Computed values

1. Br1 F6 K3 Ni1 (#127): r2SCAN+U E above hull 165 meV atom⁻¹, mass per unit volume 3.03 g/cm3
2. Ag2ZnGeSeS3 (Cm): G0W0 with spin-orbit coupling calculated electronic band gap 1.56 eV
3. As2 Ba1 O8 V1 (#14), (010)-oriented surface, O-terminated, with O, As and O beneath, from the bulk band edges: r2SCAN+U conduction band minimum below the vacuum level 5.12 eV
4. Li4FeTaO6 (lithium iron tantalum oxide) (#5): r2SCAN+U principal component of the electric field gradient at the iron site 0.89 ×10²¹ V/m², EFG asymmetry parameter η at the Fe site 0.20, principal component of the electric field gradient at the tantalum site 4.63 ×10²¹ V/m², EFG asymmetry parameter η at the Ta site 0.80, magnitude of e²qQ/h at the Ta site 355 MHz, max. NQR freq. (Ta) 70.8 MHz